Simulation summary

PET-OMat-S (machine-learned potential) gives TaAl (Cmmm) (remark: doubtful: it relaxed to a cell whose proportions differ from the given one's by over 8%) a cell volume V (4 atoms) of 67.22 Å³ and a volume per atom of 16.81 Å³.
r2SCAN+D3(BJ)-ATM predicts that Ca2SnO4 (Pbam) has a cell volume V of 180.7 Å³, a number of formula units Z of 2 and a volume per atom of 12.91 Å³.
HSE predicts that BaSrCa4P2Sb2 (I4mm) has a cell volume V of 736.4 Å³ and a number of formula units Z of 2.
r²SCAN predicts that Th3Ni4Si4 (Immm) has a cell volume V of 389.4 Å³ and a number of atoms in the cell of 22.
LDA predicts that HfCo2Ge (P4/mmm) has a cell volume V of 52.46 Å³, a number of atoms in the cell of 4 and a volume per atom of 13.12 Å³.
PET-OMAD-S+D3(BJ) (machine-learned potential) predicts that ScPSe3 (P2_1/m) has a cell volume V (10 atoms) of 207.9 Å³.
r²SCAN predicts that wurtzite MgTe (P63mc) has a cell volume V of 135.3 Å³ and a number of atoms in the cell of 4.
r²SCAN gives K2YBiSe3S (Pm) a cell volume V of 232.3 Å³, a number of atoms in the cell of 8 and a volume per atom of 29.04 Å³.
LDA gives BaAg2Te2 (I4/mmm) a cell volume V (Z = 2) of 268.3 Å³ and a volume per atom of 26.83 Å³.
GGA-PBEsol gives Y2AlSi3 (P6/mmm) a cell volume V of 228.4 Å³, a number of atoms in the cell of 12 and a volume per atom of 19.03 Å³.
r²SCAN predicts that Gd2Yb5O8 (Cmmm) has a cell volume V of 442.5 Å³ and a number of atoms in the cell of 30.
GGA-PBE predicts that B3AsO6 (C2) has a cell volume V of 1474 Å³ and a number of formula units Z of 4.
r²SCAN gives SnMoO4 (C2/c) a cell volume V (Z = 4) of 363.8 Å³.
GGA-PBE predicts that ZrTaC2 (R-3m) has a cell volume V (hexagonal axes) of 144.6 Å³ and a number of atoms in the cell of 12.
vdW-DF3-opt2 gives TiNbGaAl (Pmmm) a cell volume V of 63.50 Å³ and a number of formula units Z of 1.
r2SCAN+D4 predicts that AuSbTe3 (R3m) has a cell volume V (hexagonal axes, Z = 3) of 418.5 Å³ and a volume per atom of 27.90 Å³.
LDA gives Sn4SeTe3 (R-3m) a cell volume V (hexagonal axes) of 699.8 Å³, a number of formula units Z of 3 and a volume per atom of 29.16 Å³.
r²SCAN gives KTi4O8 (I4/m) a cell volume V (26 atoms) of 305.0 Å³.
OFR2 predicts that NbVRh2Pt2Zn2 (C222) has a cell volume V (Z = 2) of 227.1 Å³.
r2SCANh gives Bi2Sc4O9 (P1) a cell volume V of 216.0 Å³, a number of formula units Z of 1 and a volume per atom of 14.40 Å³.
GGA-PBEsol gives HgPbCl6 (R-3) a cell volume V (hexagonal axes) of 629.3 Å³ and a number of formula units Z of 3.
HSE predicts that La2O2Te (I4/mmm) has a cell volume V of 222.7 Å³ and a number of formula units Z of 2.
r2SCAN+U predicts that Fe2Pt2O7 (Fd-3m) has a cell volume V (Z = 8) of 916.1 Å³.
GFN1-xTB (tight binding) predicts that Sn4GeSi7 (Pm) has a cell volume V of 302.1 Å³ and a number of atoms in the cell of 12.